Compound	Symmetry	Theory	Result
Ga2NiY2	C2/m, #12	r²SCAN	number of 4p electrons per gallium atom in filled states 2.5; barycentre of the filled part of the Ga 4p band referenced to the Fermi energy -1.95 eV
P2ScTa	R3m, #160	r²SCAN	bulk modulus 147 GPa